First-principles data

| Crystal | Space group | System | Functional | min. optical phonon freq. at Γ (imag. as negative) [cm⁻¹] |
|---|---|---|---|---|
| 1T-palladium diselenide | - | - | LDA | 117.0 |
| Mg₂Cd₂Hg₂TeS₅ | #5 | - | PBEsol | 20.86 |
| antiperovskite La₃InN | - | +1.5% biaxial strain in the (001) plane | r2SCAN | 78.86 |
| Mg₅Y | #65 | - | LDA | 146.7 |
| CaGeIn₄S₈ | #160 | - | PBEsol | 45.55 |
| ScYO₂ | #166 | on the lattice of LaYO2 | MACE-MPA-0 (machine-learned potential) | -262.6 |